DFT-r2SCAN run on Hf2Co3Ru in P63/mmc finished: magnetic moment = 0.00 μB per formula unit
DFT-r2SCAN run on tetragonal Co4Sc5Zr in P4/mmm finished: magnetic moment = 0.00 μB per formula unit
DFT-r2SCAN run on NbAsSe in Immm finished: magnetic moment = 0.00 μB per formula unit
r2SCAN+rVV10 run on rhombohedral Bi2Br9Cs3 in R3m finished: magnetic moment = 0.00 μB per formula unit
RPBE run on Co3NiCu2 in Cm (remark: another spin order may be lower) finished: magnetic moment = 5.64 μB per formula unit
r2SCAN+U run on orthorhombic MnO5Sr4 in Pmn21 finished: magnetic moment = 0.00 μB per formula unit
DFT-r2SCAN run on tetragonal CdGeK2S4 in I-42m finished: magnetic moment = 0.00 μB per formula unit
r2SCAN+rVV10 run on Hg2GeSiP4 in I-42m finished: magnetic moment = 0.00 μB per formula unit
LAK run on corundum-type O3V2 in R-3c (remark: in its own antiferromagnetic order) finished: magnetic moment = 0.00 μB per formula unit
DFT-r2SCAN run on cubic CsGe6K6NaSi2 in Pa-3 finished: magnetic moment = 0.00 μB per formula unit
DFT-r2SCAN run on rhombohedral Ca3O6Rh in R-3 finished: magnetic moment = 0.00 μB per formula unit
HSE06+D3(BJ) run on monoclinic S4TaV in C2/m (remark: another spin order may be lower) finished: magnetic moment = 2.00 μB per formula unit
DFT-r2SCAN run on rhombohedral Hf2N2Yb in R-3m finished: magnetic moment = 0.00 μB per formula unit
DFT-r2SCAN run on monoclinic Ag2CdS3SeSn in Pc finished: magnetic moment = 0.00 μB per formula unit
B3LYP run on hexagonal HoMnO3 in P63cm (remark: 4f moments left out) finished: magnetic moment = 1.33 μB per formula unit
DFT-PBE run on orthorhombic OSeV in Cmmm (remark: another spin order may be lower) finished: magnetic moment = 1.02 μB per formula unit